Within r²SCAN+rVV10, cubic SrF$_2$(111) grown on cubic TiN(100) (remark: this method missed its lab check) is found to have a bulk static dielectric constant of the film material along the film normal of 6.49 and an ion-clamped dielectric constant of the film's bulk crystal perpendicular to the film plane of 2.18.
Pca21 ZrO2(210) on P4/mmm TiAl(101) was studied in r²SCAN+rVV10 (remark: this method missed its lab check), where its bulk static dielectric constant of the film material along the film normal equals 22.7 and its ion-clamped dielectric constant of the film's bulk crystal perpendicular to the film plane equals 5.02.
Within r²SCAN+rVV10, orthorhombic SrZrO$_3$(010) grown on 3C-Ag(100) (remark: this method missed its lab check) is found to have a bulk static dielectric constant of the film material along the film normal of 36.0 and an ion-clamped dielectric constant of the film's bulk crystal perpendicular to the film plane of 4.25.